Calculated properties

We ran r²SCAN on rhombohedral RbBiS2 [R-3m] and found that its magnetic moment is 0.00 μB per formula unit.

We ran r²SCAN on Cs2MnH3F3 [Fmm2] (remark: another spin order may be lower) and found that its total spin moment is 3.00 μB/formula unit.

We ran r²SCAN on tetragonal HgBeS2 [I-42d] and found that its net magnetic moment is 0.00 μB per formula unit.

When tetragonal FeNi4Cu3 [P4/mmm] is calculated with PBEsol (remark: another spin order may be lower), the total spin moment per formula unit is 3.74 μB.

We ran r²SCAN on monoclinic NiFe3V2O8 [C2/m] and found that its magnetic moment per formula unit is 8.00 μB.

We ran r2SCAN+rVV10 on triclinic Na7Cu2Ag2TlAs4 [P1] and found that its magnetic moment is 0.00 μB/formula unit.

When tetragonal CsFeTaTe4 [I-4] is calculated with r²SCAN, the net magnetic moment per f.u. is 0.00 μ_B.

We ran r²SCAN on rhombohedral MnCo5Ga2 [R-3m] and found that its magnetic moment per formula unit is 10.17 μB.

We ran r²SCAN on monoclinic Ag8Al3 [C2/m] and found that its magnetic moment is 0.00 μB/formula unit.

When monoclinic TlCuTiTe3 [P2_1/m] is calculated with r2SCAN+rVV10, the net magnetic moment is 0.00 μB per formula unit.

We ran PBEsol on monoclinic Nd5NSe4 [C2/m] (remark: 4f moments left out) and found that its net magnetic moment per f.u. is 0.00 μ_B.

When triclinic Lu12Zr11PO41N [P1] is calculated with r²SCAN, the net magnetic moment is 0.00 μB per formula unit.